Calculated properties

Compound  Symmetry  Functional  Magnetization M [μB/atom]
NaErSe2  R-3m  DFT-PBEsol  0.73